At the r²SCAN level, RhPt₂Zn (No. 65) shows an EFG tensor eigenvalue V_zz for Rh of 6.92 ×10²¹ V/m², an EFG tensor eigenvalue V_zz for Zn of 3.01 ×10²¹ V/m², an electric field gradient asymmetry η at the zinc nucleus of 0.20, an absolute value of the nuclear quadrupole coupling constant of zinc of 8.88 MHz and a highest Zn NQR frequency of 2.64 MHz.
At the r²SCAN level, Ca₂Ag₃Zn (No. 8) shows a single-crystal elastic constant C44 of 21.1 GPa, a single-crystal elastic constant C55 of 21.0 GPa, a single-crystal elastic constant C66 of 21.0 GPa, a single-crystal elastic constant C15 of 3.8 GPa, a single-crystal elastic constant C25 of 11.3 GPa and a single-crystal elastic constant C35 of 1.6 GPa.
According to r²SCAN, the (101) surface of La3CuAs2Te2 (Fdd2) has a surface formation energy of 0.76 J/m2.
According to r²SCAN, Zr₂Ni₆Al₅ (No. 200) has a calculated density of 6.35 g cm⁻³, a decomposition energy (negative if stable) of 34 meV atom⁻¹, a cohesive energy E_c of 5.04 eV/atom and a total DOS at the Fermi energy of 0.46 per eV per atom.
According to r2SCAN and r2SCAN+rVV10, Sn₂P₂Se₆ (No. 14) has a highest LO frequency of the IR-active modes of 459 cm^-1.
At the r²SCAN level, YRhGa3Ge (I4mm) (remark: metallic, and in good metals electrons carry most of the heat) shows a ratio of bulk to shear moduli (K/G) of 2.16, a speed of longitudinal sound waves of 4.67 km/s, a S-wave velocity V_S of 2.50 km/s, an average speed of sound of 2.79 km/s, a Debye temperature T_D of 315 K and a minimum lattice thermal conductivity of 0.77 W m⁻¹ K⁻¹.
According to r2SCAN+rVV10, HfZrBiSb (No. 187) has an average Hf Bader charge of 1.46 e, an average Zr Bader charge of 1.41 e, an average Bi Bader charge of -1.25 e and an average Sb Bader charge of -1.62 e.
At the r2SCAN + spin-orbit coupling level, holes in Li2Pt(OH)6 (P-3) (remark: The holes are so heavy that they may hop rather than move in bands, which the calculation assumes) shows a max. power factor/τ (T = 300 K) of 11 ×10¹⁰ W/(m K² s), a max. power factor/τ (T = 600 K) of 7.8 ×10¹⁰ W/(m K² s) and a max. power factor/τ (T = 900 K) of 5.8 ×10¹⁰ W/(m K² s).
At the r2SCAN+rVV10 level, KCaInSe₃ (No. 63) shows an E_above_hull of 62 meV atom⁻¹, a cohesive energy E_c of 3.77 eV/atom and a calculated density of 4.02 g cm⁻³.
According to r2SCAN+U, Na₂Cu(SO₄)₂ (No. 12) has a theoretical min. direct gap of 2.36 eV.
At the r²SCAN level, Ca₃Mg₇Al₂ (No. 166) shows a B_0 of 36 GPa.
At the r²SCAN level, CoSeS (Pmn21) shows a rigidity modulus of 56.3 GPa, an E-modulus of 144 GPa, a Poisson ratio of 0.28, a calculated density of 5.92 g cm⁻³, an inverse volume compressibility of 108 GPa and an A_U of 0.39.
According to r2SCAN+rVV10, AlB2-type YSi₂ (101̄0)/TaN (112̄0) [P6̄2m] has a shortest interfacial contact distance of 1.79 Å.
At the HSE06 + spin-orbit coupling level, hole carriers in MgBeSe₂ (No. 8) shows a maximum S²σ/τ at 300 K for abs(S) ≥ 100 μV/K of 6.2 ×10¹⁰ W/(m K² s).
At the PET-OMat-S (machine-learned potential) level, CdGeAsSb (No. 9) (+2% biaxial strain in the (100) plane, other dimensions held) shows a frequency of the lowest Γ-point optical mode (negative values denote imaginary frequencies) of 39.68 cm^-1.
At the GGA-PBEsol level, Ta₅V (No. 123) (+1.5% uniaxial strain along [110]) shows a frequency of the lowest Γ-point optical mode (negative values denote imaginary frequencies) of 54.92 cm^-1.
At the r2SCAN+rVV10 level, α-AgGaO₂ (No. 166) shows a polycrystalline shear modulus G of 48.3 GPa, a Young's modulus (isotropic average) of 132 GPa, an isotropic Poisson's ratio of 0.367, an elastic constant C11 of 268 GPa, an elastic constant C12 of 96.9 GPa and an elastic constant C13 of 83.5 GPa.
At the r2SCAN+U level, Mg₂MnIrO₆ (No. 146) shows a formation energy from the elements of -2.04 eV/atom.
At the r²SCAN level, IrRh₆Zn (No. 123) shows an elastic constant C44 of 161.4 GPa, a Hill-averaged Poisson ratio of 0.277, a polycrystalline longitudinal sound velocity of 5.827 km/s, a polycrystalline shear wave velocity of 3.238 km/s and a θ_D^el of 448.1 K.
According to r2SCAN+D3(BJ), C₄F₆ (No. 166) (at 3 GPa) has an average volume per atom of 11.3 A^3/atom.
According to r2SCAN+rVV10, K₂MgGeTe₄ (No. 121) has a calculated density of 4.37 g cm⁻³, a decomposition energy (negative if stable) of -28 meV atom⁻¹ and a cohesive energy E_c of 3.07 eV/atom.
According to r2SCAN+U, Fe₂TiO₄ (No. 15) has a single-crystal elastic constant C11 of 194 GPa, a single-crystal elastic constant C12 of 139 GPa, a single-crystal elastic constant C13 of 160 GPa, a single-crystal elastic constant C22 of 236 GPa, a single-crystal elastic constant C23 of 129 GPa and a single-crystal elastic constant C33 of 197 GPa.
According to r²SCAN, Ca₃CuZn₃ (No. 12) has an average Ca Bader charge of 1.32 e, an average Cu Bader charge of -0.84 e and an average Zn Bader charge of -1.04 e.
According to r2SCAN+rVV10, SnGe₃S₄ (No. 6) has a single-crystal elastic constant C46 of 2.1 GPa.